Ba-Sc-Sn compound Ba<sub>2</sub>ScSn<sub>2</sub> (Cmmm, No. 65) by DFT-r2SCAN => magnetization M 0.00 μB per atom